First-principles data

| Crystal | Symmetry | System | Method | Remark | Result |
|---|---|---|---|---|---|
| Al3 Cu1 Ir1 | I4mm, no. 107 | - | MACE-MPA-0 (machine-learned potential) | - | formation enthalpy -0.4 eV atom⁻¹ |
| Mg2 O8 Sn3 | P6_3mc, no. 186 | - | r2SCAN meta-GGA | - | shear elastic modulus 62.8 GPa; elastic modulus (E) 163 GPa; Poisson's ratio ν 0.29; theoretical density 5.61 g/cm³; bulk modulus B 121 GPa; universal elastic anisotropy (A_U) 0.88 |
| Sr3 Zn1 | P4/mmm, no. 123 | (001) biaxial strain, ε_∥ = +3%, ε_⊥ = 0 | r2SCAN meta-GGA | - | average DOS within approximately ±0.2 eV of the Fermi level 1.004 states/eV per atom; mean magnitude of the group velocity on the Fermi surface 3.437 10⁵ m/s; elastic strain energy 8.320 meV per atom; mean in-plane stress (negative in compression) 1.082 GPa |
| NaPH2 | C2/c | - | r2SCAN meta-GGA | - | mean atomic volume 15 Å³/atom |
| Pnma Co2Si(100) on C2/m As2Te3(201) | - | - | r²SCAN+rVV10 | this method failed a lab check: work of separation | W_sep 2.95 J/m² |
| Ba3 Hf2 Se7 | I4/mmm, no. 139 | - | r²SCAN+rVV10 and r²SCAN | - | Fröhlich coupling constant α for holes 2.43; h⁺ polaron binding energy 54 meV; polaron-renormalised hole mass 1.3 m_e; average longitudinal optical (LO) phonon energy 22 meV |
| CrRh2 | - | (010) film, about 14 Å thick ({10-10} on the underlying hexagonal axes) | HSE06 hybrid DFT | - | average DOS within approximately ±0.2 eV of the Fermi level 0.854 states/eV per atom |
| B36 C1 Ca2 Si9 | Cm, no. 8 | temperature: 600 K | r2SCAN meta-GGA | metallic, and in good metals electrons carry most of the heat; the lattice part leaves out scattering by electrons, so may be too high | κ_L,a 14 W/m-K; κ_lat (b axis) 11 W/m-K; phonon thermal conductivity parallel to c 14 W/m-K |